Task: estimate the r²SCAN result for the 119Sn Mössbauer spectrum of Ba4CaAl5Sn in P-6m2.
Answer: isomer shift (IS) at the Sn site relative to CaSnO₃ or SnO₂ 1.89 mm/s, Sn quadrupole splitting 0.31 mm/s, principal component of the electric field gradient at the tin site -3.77 ×10²¹ V/m² and EFG asymmetry (Sn) 0.00

Task: estimate the r²SCAN result for the 119Sn Mössbauer spectrum of ScPdCuSn in F-43m.
Answer: isomer shift (IS) at the Sn site relative to CaSnO₃ or SnO₂ 1.39 mm/s and Sn quadrupole splitting 0.00 mm/s

Q: What does r²SCAN give for tin-119 Mössbauer spectra of SnSc₄C₂S in #187?
A: The isomer shift (IS) at the Sn site relative to CaSnO₃ or SnO₂ is 2.24 mm/s, the Sn quadrupole splitting is 3.16 mm/s, the principal component of the electric field gradient at the tin site is -38.2 ×10²¹ V/m² and the EFG asymmetry (Sn) is 0.00.

Task: estimate the r²SCAN result for tin-119 Mössbauer spectra of SnPdNiLaSb in #129.
Answer: isomer shift (IS) at the Sn site relative to CaSnO₃ or SnO₂ 1.72 mm/s, Sn quadrupole splitting 1.08 mm/s, principal component of the electric field gradient at the tin site -13.0 ×10²¹ V/m² and EFG asymmetry (Sn) 0.00

Q: What does r²SCAN give for the 119Sn Mössbauer spectrum of CuCdSnO4 in Imma?
A: The isomer shift (IS) at the Sn site relative to CaSnO₃ or SnO₂ is 0.23 mm/s, the Sn quadrupole splitting is 0.53 mm/s, the principal component of the electric field gradient at the tin site is -6.27 ×10²¹ V/m² and the EFG asymmetry (Sn) is 0.41.

Task: estimate the r2SCAN+rVV10 result for tin-119 Mössbauer spectra of Bi₅SnPt₃ in #10.
Answer: isomer shift (IS) at the Sn site relative to CaSnO₃ or SnO₂ 2.09 mm/s, Sn quadrupole splitting 1.03 mm/s, principal component of the electric field gradient at the tin site -11.3 ×10²¹ V/m² and EFG asymmetry (Sn) 0.77

Q: What does r²SCAN give for tin-119 Mössbauer spectra of SnIn₂Rh₂ in #127?
A: The isomer shift (IS) at the Sn site relative to CaSnO₃ or SnO₂ is 1.90 mm/s, the Sn quadrupole splitting is -2.28 mm/s, the principal component of the electric field gradient at the tin site is 27.5 ×10²¹ V/m² and the EFG asymmetry (Sn) is 0.00.

Task: estimate the r²SCAN result for tin-119 Mössbauer spectra of SnNi₄ in #74.
Answer: isomer shift (IS) at the Sn site relative to CaSnO₃ or SnO₂ 1.31 mm/s, Sn quadrupole splitting -0.44 mm/s, principal component of the electric field gradient at the tin site 4.71 ×10²¹ V/m² and EFG asymmetry (Sn) 0.91

Q: What does r²SCAN give for the 119Sn Mössbauer spectrum of YTaSn in P4/nmm?
A: The isomer shift (IS) at the Sn site relative to CaSnO₃ or SnO₂ is 1.64 mm/s, the Sn quadrupole splitting is 0.09 mm/s, the principal component of the electric field gradient at the tin site is -1.06 ×10²¹ V/m² and the EFG asymmetry (Sn) is 0.00.

Task: estimate the r2SCAN+rVV10 result for tin-119 Mössbauer spectra of SnNaP in #186.
Answer: isomer shift (IS) at the Sn site relative to CaSnO₃ or SnO₂ 2.25 mm/s, Sn quadrupole splitting 1.44 mm/s, principal component of the electric field gradient at the tin site -17.3 ×10²¹ V/m² and EFG asymmetry (Sn) 0.00

Q: What does r²SCAN give for the 119Sn Mössbauer spectrum of HfTcSn in I4/mmm?
A: The isomer shift (IS) at the Sn site relative to CaSnO₃ or SnO₂ is 1.64 mm/s, the Sn quadrupole splitting is 0.39 mm/s, the principal component of the electric field gradient at the tin site is -4.65 ×10²¹ V/m² and the EFG asymmetry (Sn) is 0.00.

Task: estimate the r²SCAN result for tin-119 Mössbauer spectra of Sn₂In₂CaBa in #164.
Answer: isomer shift (IS) at the Sn site relative to CaSnO₃ or SnO₂ 2.00 mm/s, Sn quadrupole splitting -0.17 mm/s, principal component of the electric field gradient at the tin site 2.08 ×10²¹ V/m² and EFG asymmetry (Sn) 0.00

Task: estimate the r²SCAN result for the 119Sn Mössbauer spectrum of ZrCoRuSn in F-43m.
Answer: isomer shift (IS) at the Sn site relative to CaSnO₃ or SnO₂ 1.23 mm/s, Sn quadrupole splitting -0.01 mm/s, principal component of the electric field gradient at the tin site 0.123 ×10²¹ V/m² and EFG asymmetry (Sn) 0.00

Task: estimate the r²SCAN result for tin-119 Mössbauer spectra of SnIn₂AuBa in #107.
Answer: isomer shift (IS) at the Sn site relative to CaSnO₃ or SnO₂ 2.07 mm/s, Sn quadrupole splitting 0.20 mm/s, principal component of the electric field gradient at the tin site -2.47 ×10²¹ V/m² and EFG asymmetry (Sn) 0.00

Q: What does r²SCAN give for the 119Sn Mössbauer spectrum of Mg3Cu8Sn in R3m?
A: The isomer shift (IS) at the Sn site relative to CaSnO₃ or SnO₂ is 1.75 mm/s, the Sn quadrupole splitting is -0.07 mm/s, the principal component of the electric field gradient at the tin site is 0.84 ×10²¹ V/m² and the EFG asymmetry (Sn) is 0.00.

Q: What does r²SCAN give for tin-119 Mössbauer spectra of SnNa₂Si₂O₇ in #2?
A: The isomer shift (IS) at the Sn site relative to CaSnO₃ or SnO₂ is -0.19 mm/s, the Sn quadrupole splitting is 0.19 mm/s, the principal component of the electric field gradient at the tin site is -2.17 ×10²¹ V/m² and the EFG asymmetry (Sn) is 0.53.

Task: estimate the r2SCAN+rVV10 result for tin-119 Mössbauer spectra of SnNa₂Cl₆ in #14.
Answer: isomer shift (IS) at the Sn site relative to CaSnO₃ or SnO₂ 0.67 mm/s, Sn quadrupole splitting -0.09 mm/s, principal component of the electric field gradient at the tin site 0.99 ×10²¹ V/m² and EFG asymmetry (Sn) 0.92

Task: estimate the r²SCAN result for tin-119 Mössbauer spectra of SnScBa₂O₆ in #225.
Answer: isomer shift (IS) at the Sn site relative to CaSnO₃ or SnO₂ 0.07 mm/s and Sn quadrupole splitting 0.00 mm/s

Q: What does r2SCAN+rVV10 give for the 119Sn Mössbauer spectrum of Hg2SnS2Br2 in P21/c?
A: The isomer shift (IS) at the Sn site relative to CaSnO₃ or SnO₂ is 4.00 mm/s, the Sn quadrupole splitting is 0.21 mm/s, the principal component of the electric field gradient at the tin site is -2.44 ×10²¹ V/m² and the EFG asymmetry (Sn) is 0.28.